Calculated properties

L12 Ni3Fe by LDA => magnetic moment 4.67 μB per formula unit
ScHf2Ti3N6 [C2/m, monoclinic] by r²SCAN => magnetic moment 0.00 μB per formula unit
ZrTiAs [Pnma, orthorhombic] by r2SCAN+rVV10 (remark: the magnetic order is undecided) => magnetic moment 0.00 μB per formula unit
La12Ni3Zn4 [R3, rhombohedral] by r2SCAN+rVV10 => magnetic moment 0.00 μB per formula unit
Sc2V3Sn [P6_3/mmc, hexagonal] by PBE => magnetic moment 0.00 μB per formula unit
MnHfO3 [Pnma, orthorhombic] by r²SCAN => magnetic moment 0.00 μB per formula unit
Li4CuCl5 [P2/m, monoclinic] by PBEsol => magnetic moment 0.00 μB per formula unit
BiHgOBr [P4/nmm, tetragonal] by r2SCAN+rVV10 => magnetic moment 0.00 μB per formula unit